Simulation summary

crystal & space group & theory & shortest Ag–Zn distance [Å] & shortest Mg–Ag distance [Å] \\
\hline
Mg$_3$Ag$_4$Zn & I4/mmm, No. 139 & DFT (r2SCAN) & 2.78 & 2.78 \\